Calculations on KGdCuO3 (P21/m) with r²SCAN+U+rVV10 yield a magnetic moment of 0.00 μB/formula unit.
Calculations on C1 Cl1 La1 N2 (P2_1/m, #11) with r²SCAN yield a magnetic moment of 0.00 μB/formula unit.
Calculations on Tl2SeBr4 (I4/mmm) with r²SCAN+rVV10 yield a magnetic moment of 0.00 μB/formula unit.
Calculations on B3 O6 Tb1 (Pca2_1, #29) with r²SCAN (remark: 4f moments left out) yield a magnetic moment of 0.00 μB/formula unit.
Calculations on Ba3 H1 (P6_322, #182) with r²SCAN yield a magnetic moment of 0.99 μB/formula unit.
Calculations on Ag2 Nb1 O6 Ru1 (C2, #5) with r²SCAN yield a magnetic moment of 0.00 μB/formula unit.
Calculations on Ge1 Mn2 (P6_3/mmc, #194) with OFR2 (remark: other calculations of this phase find no net moment) yield a magnetic moment of 4.39 μB/formula unit.
With r²SCANh, we obtain for Cd11 Cu1 Hg12 O24 (C2/m, #12) (remark: the magnetic order is undecided) a magnetic moment of 1.00 μB/formula unit.
With r²SCAN+U, we obtain for Co1 Cu2 F9 K3 (P4/mmm, #123) a magnetic moment of 1.00 μB/formula unit.
Calculations on As1 Dy1 O4 (I4_1/amd, #141) with TASK (remark: other calculations of this phase find no net moment) yield a magnetic moment of 5.00 μB/formula unit.
With r²SCAN, we obtain for Na1 O6 W2 (P4/m, #83) a magnetic moment of 0.00 μB/formula unit.
With PBE0, we obtain for ilmenite-type MgGeO3 (R-3, #148) a magnetic moment of 0.00 μB/formula unit.